First-principles data

Task: estimate the r2SCAN + spin-orbit coupling result for electrons in Ag2SnTe2S (Cmc21) (remark: The undoped crystal's own electrons and holes change the coefficient by 10 μV/K or more up to 10¹⁸ per cm³ at 300 K, up to 10¹⁹ at 600 K and up to 10¹⁹ at 900 K, and the second set's often at heavier doping and lower temperature too. Those values hang on the gap, and on giving electrons and holes the same relaxation time. r2SCAN usually makes a gap too narrow. HSE06 gives these bands a gap of 0.52 eV).
Answer: highest power factor over relaxation time (with a coefficient of at least 100 microvolt per K, 300 K) 1.0 ×10¹⁰ W/(m K² s) and highest power factor over relaxation time (with a coefficient of at least 100 microvolt per K, 600 K) 13 ×10¹⁰ W/(m K² s)

Task: estimate the HSE06 + spin-orbit coupling result for free holes in ScPSe4 (P-1, No. 2).
Answer: highest power factor over relaxation time (300 K) 12 ×10¹⁰ W/(m K² s), highest power factor over relaxation time (600 K) 21 ×10¹⁰ W/(m K² s) and highest power factor over relaxation time (900 K) 27 ×10¹⁰ W/(m K² s)